1. KHS in Pmc21: G0W0+BSE binding energy of the lowest zero-momentum exciton 1.453 eV, lowest dipole-allowed exciton energy 4.631 eV, strong optical absorption onset E_onset at 10 μm⁻¹ 4.476 eV, optical reflectivity at a wavelength of 589 nm 5.235 %, n at 589 nm 1.593
2. Ne in Fm-3m, under 4 GPa: G0W0+BSE binding energy of the lowest zero-momentum exciton 3.471 eV, lowest dipole-allowed exciton energy 17.32 eV, n at 589 nm including e–h interaction 1.164; vs experiment: Ne (solid) at ambient pressure: exciton binding energy = 4.22 eV (n=1 bulk exciton, J=3/2, gap minus n=1 energy)
3. AlB5N6 in P3m1, at 10 GPa: HSE06+BSE binding energy of the lowest zero-momentum exciton 0.795 eV, lowest dipole-allowed exciton energy 5.457 eV, n at 589 nm including e–h interaction 2.200
4. KScO2 in P63/mmc: HSE06+BSE binding energy of the lowest zero-momentum exciton 1.026 eV, lowest dipole-allowed exciton energy 4.997 eV, n at 589 nm including e–h interaction 1.986
5. AsF4 in P1: HSE06+BSE binding energy of the lowest zero-momentum exciton 3.455 eV, lowest dipole-allowed exciton energy 4.294 eV, n at 589 nm including e–h interaction 1.626
6. NaAlSiO4 in C2: HSE06+BSE binding energy of the lowest zero-momentum exciton 1.064 eV, n at 589 nm including e–h interaction 1.595; vs experiment: NaAlSiO4 (nephelite, P63): refractive index = 1.537 (at 589 nm, single value)
7. CsIF6 in R-3: G0W0+BSE binding energy of the lowest zero-momentum exciton 2.285 eV, lowest dipole-allowed exciton energy 5.126 eV, n at 589 nm including e–h interaction 1.589
8. NaCaP in F-43m, (110) surface, 4.7 Å film: HSE06+BSE binding energy of the lowest zero-momentum exciton 1.000 eV, lowest dipole-allowed exciton energy 0.995 eV